Calculated properties

derived from HSE06 and from an estimate of the branch point (r2SCAN) predicts that ordered CdGeAs$_{0.5}$P$_{1.5}$ (space group C2) has a shifted branch point energy E$_{BP}$ above the conduction band edge of -0.985 eV.